Calculated properties

[PET-OMAD-S (machine-learned potential)] monoclinic Sr2Sn4Sb3As in No. 8: volume of the unit cell (20 atoms) = 607.2 Å³
[revPBE+D3] orthorhombic osmium sesquisilicide in No. 60: cell volume (40 atoms) = 547.2 Å³
[HSE06] rhombohedral CsBiS2 in No. 166: unit cell volume (hexagonal axes, Z = 3) = 366.5 Å³, volume per atom = 30.54 Å³
[r²SCAN] Ti2RhIrSb2 in Pm: cell volume = 458.6 Å³, number of formula units Z = 4, volume per atom = 19.11 Å³
[r²SCAN] orthorhombic Ti2Fe3Pt3 in No. 47: cell volume (8 atoms) = 111.7 Å³
[PET-OMat-S (machine-learned potential)] monoclinic AuAg4Sn in No. 12: unit-cell volume (12 atoms) = 225.9 Å³
[r²SCAN] tetragonal Cu4Co5Se8 in No. 123: unit cell volume (Z = 2) = 605.5 Å³, volume per atom = 17.81 Å³
[GGA-PBEsol] orthorhombic Ni5Sn in No. 65: volume of the conventional unit cell (Z = 2) = 140.7 Å³, volume per atom = 11.72 Å³
[r²SCAN] rhombohedral LiReO3 in No. 161: volume of the unit cell (hexagonal axes, 30 atoms) = 300.3 Å³
[HSEsol] cubic tantalum in No. 227: conventional cell volume = 433.1 Å³, number of atoms in the cell = 24, volume per atom = 18.05 Å³
[OFR2] orthorhombic Al4PAsSb2 in No. 38: volume of the unit cell = 401.8 Å³, number of formula units Z = 2
[r²SCAN] ilmenite-type calcium stannate: cell volume V (hexagonal axes, 30 atoms) = 401.1 Å³
[RPBE] α-GeTe in R3m: unit cell volume (hexagonal axes, 6 atoms) = 176.0 Å³
[GGA-PBEsol] ZrWSi4 in F222: unit cell volume (24 atoms) = 352.2 Å³
[r²SCAN] monoclinic PZT 80/20 in No. 8: unit cell volume = 719.0 Å³, number of atoms in the cell = 50
[r²SCAN+rVV10] triclinic Fe5AsN4 in No. 1: conventional cell volume = 937.6 Å³, number of formula units Z = 8
[r²SCAN] tetragonal Hf5FeSb2 in No. 140: unit cell volume = 656.0 Å³, number of atoms in the cell = 32, volume per atom = 20.50 Å³
[r²SCAN+rVV10] KTl2RuBr8 in P2/m: unit cell volume (12 atoms) = 367.2 Å³
[optB86b-vdW] tetragonal lanthanum niobate: volume of the conventional unit cell (Z = 4) = 337.3 Å³
[r²SCAN] Ta4MoPd in P4/mmm: unit cell volume (6 atoms) = 102.5 Å³
[GGA-PBEsol] tetragonal TaWB in No. 127: volume of the conventional unit cell (12 atoms) = 152.9 Å³
[GGA-PBEsol] PbSnCdS3 in I4mm: conventional cell volume = 280.5 Å³, number of formula units Z = 2
[GGA-PBEsol] monoclinic In8P3Sb5 in No. 8: conventional cell volume (32 atoms) = 990.8 Å³
[MS2] orthorhombic Ba2InSbSe5 in No. 36: conventional cell volume = 1086 Å³, number of formula units Z = 4
[GGA-PBEsol] rhombohedral BaSrAsBr in No. 160: unit cell volume (hexagonal axes) = 416.5 Å³, number of formula units Z = 3
[GGA-PBEsol] Heusler LiPd2Ge in Fm-3m: cell volume (16 atoms) = 214.7 Å³
[PBE+D3] tetragonal MnNi in No. 123: unit-cell volume (Z = 1) = 22.58 Å³
[r²SCAN+rVV10] rhombohedral CsTlI3 in No. 148: volume of the unit cell (hexagonal axes, 30 atoms) = 1394 Å³
[r²SCAN+rVV10] tetragonal ZrAu4 in No. 87: conventional cell volume (Z = 2) = 177.7 Å³
[PET-OMat-S (machine-learned potential)] tetragonal HfZnPd6 in No. 123: conventional cell volume = 249.5 Å³, number of atoms in the cell = 16, volume per atom = 15.59 Å³
[r²SCAN] tetragonal Mn2GeS4 in No. 121 (remark: doubtful: it relaxed to a cell whose proportions differ from the given one's by over 8%): unit cell volume = 320.2 Å³, number of atoms in the cell = 14
[r²SCAN+rVV10] monoclinic Sr2Ga in No. 12: volume of the unit cell (12 atoms) = 472.3 Å³